Calculated properties

We ran GGA-PBEsol on BaCaRh2O8 (space group C2) and found that its density of states within about 0.4 eV of the Fermi energy is 0.621 states/eV per atom, its spin polarisation of the electronic states near the Fermi level is 28.95 % and its largest local spin magnetic moment μ$_{spin}$ is 0.543 μ_B. We ran HSE06+D3(BJ) on TiMo3S6Te2 (space group P3m1) (+1.6% biaxial strain in the (0001) plane, other dimensions held) and found that its density of states within about 0.4 eV of the Fermi energy is 0.155 states/eV per atom.